DFT results

Ba2LaPaAs4 (space group P2/m, no. 10) by r2SCAN+rVV10 => number of 5f electrons per protactinium atom in filled states 1.6, protactinium 5f band centre (filled states only, valence band top at zero) -0.98 eV, number of 4s electrons per arsenic atom in filled states 1.6, arsenic 4s band centre (filled states only, valence band top at zero) -9.49 eV, number of 4p electrons per arsenic atom in filled states 4.1, arsenic 4p band centre (filled states only, valence band top at zero) -1.54 eV
Ca3Pt3Tl2Pb (space group Amm2, no. 38) by r2SCAN meta-GGA => real part of the dielectric function at 633 nm -6.9, imaginary permittivity ε″ at 633 nm 21
CaSn4 (space group Cmcm, no. 63) by r2SCAN meta-GGA => B0 47 GPa
PdUCl6 (space group C2/m, no. 12) by r2SCAN+rVV10 => electron effective mass along the c axis 0.88 m_e